First-principles data

Crystal; Space group; Theory; Result
TaPt2Pd; Pmmn, orthorhombic; DFT-PBEsol; "volume of the conventional unit cell 121.5 Å³; number of atoms in the cell 8; volume per atom 15.19 Å³"
MnCrS4; P2/m, monoclinic; r²SCAN+rVV10; "volume of the conventional unit cell 109.0 Å³; number of formula units Z 1"
BaIn2Sb4; Pnma, orthorhombic; DFT (r2SCAN); volume of the conventional unit cell (Z = 4) 935.5 Å³
Lu3IrCo2; P-3m1, trigonal; SevenNet-0 (machine-learned potential); volume of the conventional unit cell (Z = 2) 216.7 Å³
LaMn2NbO6; Pc, monoclinic; PBE+U; volume of the conventional unit cell (Z = 2) 256.8 Å³
ScTi3AsP; Amm2, orthorhombic; PET-OMAD-S (machine-learned potential); "volume of the conventional unit cell 378.4 Å³; number of atoms in the cell 24; volume per atom 15.77 Å³"
KCdAs; P4/nmm; DFT (r2SCAN); "volume of the conventional unit cell 165.5 Å³; number of formula units Z 2"
WSi4C5; P3m1; GFN1-xTB (tight binding); "volume of the conventional unit cell 117.6 Å³; number of formula units Z 1"
K5AgO2Se; P4/mmm, tetragonal; DFT-PBEsol; "volume of the conventional unit cell 250.1 Å³; number of formula units Z 1"
Sr2SnZrO6; Pmm2, orthorhombic; SevenNet-0 (machine-learned potential); "volume of the conventional unit cell 144.2 Å³; number of formula units Z 1"
alpha-B6O; -; DFT (r2SCAN); "volume of the conventional unit cell (hexagonal axes, Z = 6) 307.0 Å³; volume per atom 7.310 Å³"
LaPt2Al2; I4/mmm; DFT (r2SCAN); "volume of the conventional unit cell 197.0 Å³; number of atoms in the cell 10"